Computed values

* Bi1 Cu1 Mg30 O32 (space group P4/mmm): DFT (r2SCAN) mean atomic volume 10 Å³ per atom
* Mn5Cu3 (space group P4/mmm): DFT (r2SCAN) mean atomic volume 13 Å³ per atom
* Ba1 Br6 K2 Sr1 (space group P2_1/c): r2SCAN+rVV10 mean atomic volume 37 Å³ per atom
* HgCrIrO6 (space group C2): DFT (r2SCAN) mean atomic volume 12 Å³ per atom